## AgCuIn₂S₄ (110) surface in I4̄, terminated by CuInS₂ over S, from the bulk band edges
DFT-r2SCAN results
surface ionization energy: 5.46 eV

## Ti₂Pt₂GaBi (112) surface in I4̄2d, terminated by half a plane of Ti over Ti and Pt, from the bulk band edges
DFT-r2SCAN results
surface ionization energy: 3.71 eV

## rock-salt MgS in Fm-3m, (100) surface
r2SCAN+rVV10 results
surface ionization energy: 5.73 eV

## Mg₄Te₃Se (001) surface in P4̄m2, terminated by half a plane of Mg over Te, Mg, Te, Mg and Te, from the bulk band edges
DFT-HSE06 results
surface ionization energy: 7.49 eV

## Cu₂ZnSiTe₂Se₂ (001) surface in C2, terminated by half a plane of Zn over Te, from the bulk band edges
DFT-HSE06 results
surface ionization energy: 5.44 eV

## Y6ZrO12 in R-3, (21-31) surface, ending in 2 O (out of 3 O) over O, 2 O, Y, Y, Y2Zr, Y, Y, 2 O, O, 3 O and 3 O, from the bulk band edges
DFT-r2SCAN results
surface ionization energy: 5.84 eV

## weberite-type Gd₃NbO₇ (110) surface in C222₁, terminated by O over 2 O, from the bulk band edges
DFT-HSE06 results
surface ionization energy: 6.90 eV

## K3Co2F7 in C2, (311) surface, ending in KF over Co and 2 F, from the bulk band edges
DFT-HSE06 results
surface ionization energy: 6.36 eV

## BaMg₂OsH₈ (102) surface in P4₂/mmc, terminated by half a plane of H over Ba, from the bulk band edges
DFT-r2SCAN results
surface ionization energy: 4.57 eV

## YAgTeS (101̄4) surface in R3̄m, terminated by S over Ag, from the bulk band edges
DFT-HSE06 results
surface ionization energy: 5.45 eV

## Na₂PdF₄ (100) surface in P2₁/c, terminated by Na over 2 F, from the bulk band edges
DFT-HSE06 results
surface ionization energy: 6.04 eV

## CsV(SO₄)₂ (0001) surface in P3̄, terminated by half a plane of Cs over O, from the bulk band edges
r2SCAN+U results
surface ionization energy: 4.10 eV

## MgZn₃F₈ (010) surface in Cm, terminated by MgZn₃F₈ over MgZn₃F₈, from the bulk band edges
DFT-HSE06 results
surface ionization energy: 9.34 eV

## NaFeMo₂O₈ (100) surface in C2/c, terminated by O over MoO and O, from the bulk band edges
r2SCAN+U results
surface ionization energy: 9.69 eV

## Ba4Zr3TiO12 in P4/mmm, (100) surface, ending in Zr3TiO8 over Ba4O4, from the bulk band edges
DFT-r2SCAN results
surface ionization energy: 6.04 eV

## SrZnO₂ (101) surface in Pnma
DFT-r2SCAN results
surface ionization energy: 4.26 eV

## InTeI in P21/c, (100) surface, ending in I over Te, from the bulk band edges
r2SCAN+rVV10 results
surface ionization energy: 6.22 eV

## SiO₂ (110) surface in Cc, terminated by O over Si, from the bulk band edges
DFT-r2SCAN results
surface ionization energy: 9.78 eV
expt.: SiO2 (amorphous): surface ionisation energy 9.4 eV

## Cu2Ga2Te3S in C2, (20-1) surface, ending in Cu over S, from the bulk band edges
DFT-HSE06 results
surface ionization energy: 5.36 eV

## Sr₄As₂O (101) surface in I4/mmm, terminated by half a plane of SrO over Sr, from the bulk band edges
r2SCAN+rVV10 results
surface ionization energy: 2.57 eV

## BaTiO₃ (001) surface in P2₁/m, 12.6 Å thick layer
DFT-r2SCAN results
surface ionization energy: 5.36 eV

## Ag2PdF4, (010) film, about 9 Å thick (on the ordered crystal's own axes), with H for the outermost F
HSEsol results
ionization energy: 6.51 eV

## BaSr₂O₃ (001) surface in Immm, terminated by half a plane of BaO over Sr, from the bulk band edges
DFT-r2SCAN results
surface ionization energy: 3.27 eV

## Cs₂PdI₂Br₄ (101) surface in I4/mmm, terminated by half a plane of I over I, from the bulk band edges
DFT-HSE06 results
surface ionization energy: 6.35 eV

## Cs₅Ta₂Nb₃O₁₀F₁₀ (010) surface in Pc
DFT-r2SCAN results
surface ionization energy: 4.22 eV

## Na₅HCl₄ (100) surface in I4/mmm, 5.9 Å thick layer
DFT-HSE06 results
surface ionization energy: 5.34 eV

## Ag2GaAlS4 in I-4, (110) surface, ending in S over AgGa, from the bulk band edges
DFT-HSE06 results
surface ionization energy: 6.71 eV

## Cs₂Te₃ (100) surface in Immm, 8.8 Å thick layer
DFT (LDA) results
surface ionization energy: 3.53 eV

## LaCuOSe (100) surface in P4/nmm, terminated by LaCuOSe over LaCuOSe, from the bulk band edges
DFT-r2SCAN results
surface ionization energy: 3.70 eV

## K₃GeO₃(NH₂) in P1̄, (011) face, terminated by H over K, from the bulk band edges
DFT-HSE06 results
surface ionization energy: 4.57 eV

## Ba4PtO6 in R-3c, (01-12) surface, ending in half a plane of Ba over O, from the bulk band edges
DFT-r2SCAN results
remark: The ionisation energy lies outside the usual range, so it may be wrong
surface ionization energy: 1.07 eV

## high-temperature LaBO₃ (001) surface, terminated by 2 O over La, from the bulk band edges
DFT-HSE06 results
surface ionization energy: 6.52 eV